First-principles data

[r2SCAN] PdMgSr [Pnma, #62]: plasma frequency along the a axis = 4.0 eV, Drude plasma frequency along b = 4.4 eV, Drude plasma energy ħω_p in the c direction = 3.5 eV